Computed values

Formula  Symmetry  Method  Magnetic moment [μB per formula unit]
Ba3Rh5In  P-3m1  r2SCAN  0.00
Pa8Ni6In  R-3  HSE06  0.00